Computed values

formula	symmetry	theory	heat of formation [eV per atom]	experiment
BaPbHf2(BO3)4	R-3	r2SCAN meta-GGA	-2.97	-
KNaTiO2(O2)	C2/c	HSE06 hybrid DFT	-2.07	-
Al₂Co₃Ge	Cmmm, No. 65	r2SCAN meta-GGA	-0.38	-
Rh₆NiW	C2/m, No. 12	r2SCAN meta-GGA	-0.10	-
Hf2NiGeSi	C2/m	DFT (PBEsol)	-0.87	-
Ag₄Pt₂Ba₃	C2/m, No. 12	r2SCAN meta-GGA	-0.46	-
RhFe₂Cl₈	Cm, No. 8	r2SCAN+U+rVV10	-0.92	-
CdMgTe₂	Amm2, No. 38	r2SCAN meta-GGA	-0.74	-
InKSb₄	Fdd2, No. 43	r2SCAN meta-GGA	-0.24	-
GaPtZr	P6̄2c, No. 190	r2SCAN meta-GGA	-1.08	-
GaZrCa	P4/nmm, No. 129	PET-MAD-S 1.6 (machine-learned potential)	-0.42	-
rock-salt ZrN	Fm3̄m, No. 225	r2SCAN+D3	-2.01	formation enthalpy = -368.4 kJ/mol (B1)